Calculated properties

Crystal  Symmetry  Case  Theory  Average volume per atom [Å3/atom]
Cs2Ge2O3  R-3m  -  DFT (PBEsol)  23.2
orthorhombic Ni2AuCu6Sn3  Imm2, No. 44  P = 20 GPa  PET-OMAD-S (machine-learned potential)  12.5